Calculated properties

When monoclinic YPI (C2/m, no. 12) is calculated with rev-vdW-DF2, the volume of the unit cell is 375.4 Å³ and the number of atoms in the cell is 12.
When rhombohedral PaHSeCl (R3m, no. 160) is calculated with r2SCAN+rVV10, the volume of the unit cell (hexagonal axes, 12 atoms) is 257.5 Å³.
When Ta2NbWO6 (R3) is calculated with r2SCAN, the volume of the unit cell (hexagonal axes, 30 atoms) is 337.8 Å³.
We ran r2SCAN on monoclinic Al<sub>2</sub>Tl<sub>4</sub>Ca<sub>3</sub> (C2/m, no. 12) and found that its volume of the unit cell (Z = 2) is 474.6 Å³.
We ran HSE06 on cubic FeAgCs<sub>2</sub>F<sub>6</sub> (Fm-3m, no. 225) and found that its volume of the unit cell (Z = 4) is 715.2 Å³ and its volume per atom is 17.88 Å³.
We ran PET-MAD-S 1.6 (machine-learned potential) on rhombohedral ordered Sc<sub>0.4</sub>In<sub>0.2</sub>Al<sub>0.4</sub>N (R-3m, no. 166) and found that its volume of the unit cell (hexagonal axes, 30 atoms) is 309.4 Å³.
When Ba2CaS3 (P-3m1) is calculated with r2SCAN+rVV10, the volume of the unit cell is 175.0 Å³, the number of atoms in the cell is 6 and the volume per atom is 29.16 Å³.
We ran PBEsol on monoclinic CsO<sub>3</sub> (caesium ozonide) (P2<sub>1</sub>/c, no. 14) and found that its volume of the unit cell (Z = 4) is 319.8 Å³.
We ran RPBE on tetragonal Pd<sub>6</sub>FeMn (P4/mmm, no. 123) and found that its volume of the unit cell is 122.4 Å³ and its number of formula units Z is 1.
We ran r2SCAN on rhombohedral ordered TlBiTe<sub>0.5</sub>Se<sub>1.5</sub> (R3m, no. 160) and found that its volume of the unit cell (hexagonal axes, 24 atoms) is 756.5 Å³.
We ran Stillinger-Weber (force field) on rhombohedral ordered CdSe<sub>0.5</sub>Te<sub>0.5</sub> (R3m, no. 160) and found that its volume of the unit cell (hexagonal axes, 12 atoms) is 368.8 Å³ and its volume per atom is 30.73 Å³.
When trigonal HfC (hafnium(IV) carbide) (P3m1, no. 156) is calculated with optB88-vdW, the volume of the unit cell is 86.81 Å³, the number of formula units Z is 3 and the volume per atom is 14.47 Å³.
We ran CHGNet 0.3.0 (machine-learned potential) on orthorhombic GaB<sub>2</sub>P<sub>3</sub> (Cmc2<sub>1</sub>, no. 36) and found that its volume of the unit cell is 344.7 Å³ and its number of atoms in the cell is 24.
When trigonal ordered CdS<sub>0.5</sub>Se<sub>0.5</sub> (P3m1, no. 156) is calculated with TPSS, the volume of the unit cell (4 atoms) is 111.7 Å³ and the volume per atom is 27.93 Å³.
We ran PET-MAD-S 1.6 (machine-learned potential) on trigonal MgSnN<sub>2</sub> (magnesium tin nitride) (P3m1, no. 156) and found that its volume of the unit cell is 56.35 Å³ and its number of atoms in the cell is 4.
When trigonal ordered AlP<sub>0.5</sub>As<sub>0.375</sub>Sb<sub>0.125</sub> (P3m1, no. 156) is calculated with GFN1-xTB (tight binding), the volume of the unit cell is 349.8 Å³ and the number of atoms in the cell is 16.
When C12H11Cl3CoN6 (P-1) is calculated with rVV10, the volume of the unit cell is 770.6 Å³, the number of atoms in the cell is 66 and the volume per atom is 11.68 Å³.
When tetragonal InNaClI (P4/mmm, no. 123) is calculated with revPBE, the volume of the unit cell is 152.1 Å³ and the number of atoms in the cell is 4.
When GaCu2Ag (P4/mmm) is calculated with HSE06, the volume of the unit cell is 56.71 Å³, the number of formula units Z is 1 and the volume per atom is 14.18 Å³.
When trigonal Zr<sub>2</sub>Se (P-3m1, no. 164) is calculated with LDA, the volume of the unit cell is 62.26 Å³, the number of formula units Z is 1 and the volume per atom is 20.75 Å³.
When monoclinic ordered AlSe<sub>0.5</sub>S<sub>0.5</sub> (Cm, no. 8) is calculated with rev-vdW-DF2, the volume of the unit cell (8 atoms) is 190.1 Å³.
We ran PBE on Li2PbSn (P4/mmm) and found that its volume of the unit cell is 86.41 Å³ and its number of formula units Z is 1.
When W4VN5 (P-6m2) is calculated with r2SCAN, the volume of the unit cell is 98.71 Å³ and the number of atoms in the cell is 10.
When tetragonal ZrS (zirconium monosulfide) (P4/nmm, no. 129) is calculated with HSE06, the volume of the unit cell is 70.69 Å³ and the number of atoms in the cell is 4.
We ran r2SCAN on B9C2N9 (Pm) and found that its volume of the unit cell (Z = 3) is 558.6 Å³.
When orthorhombic Fe<sub>2</sub>GeO<sub>5</sub> (Pbam, no. 55) is calculated with HSE06, the volume of the unit cell is 398.4 Å³ and the number of formula units Z is 4.
When trigonal CaAl<sub>2</sub>Si<sub>2</sub>O<sub>8</sub> (CAS2) (P-3, no. 147) is calculated with AM05, the volume of the unit cell is 168.3 Å³ and the number of formula units Z is 1.
We ran MS2 on rhombohedral ordered AgTa<sub>0.5</sub>Nb<sub>0.5</sub>O<sub>3</sub> (R-3, no. 148) and found that its volume of the unit cell (hexagonal axes, 30 atoms) is 365.9 Å³ and its volume per atom is 12.20 Å³.
When In2Al5N6As (R3m) is calculated with r2SCAN, the volume of the unit cell (hexagonal axes, 42 atoms) is 555.9 Å³.
When orthorhombic CuLuBaS<sub>3</sub> (Cmcm, no. 63) is calculated with r2SCAN, the volume of the unit cell is 537.6 Å³ and the number of atoms in the cell is 24.
When triclinic Sn<sub>2</sub>GaBr<sub>5</sub> (P-1, no. 2) is calculated with r2SCAN, the volume of the unit cell (Z = 4) is 1041 Å³.
We ran r2SCAN+rVV10 on monoclinic U<sub>2</sub>PaRb<sub>2</sub>S<sub>6</sub> (C2/m, no. 12) and found that its volume of the unit cell is 671.0 Å³, its number of atoms in the cell is 22 and its volume per atom is 30.50 Å³.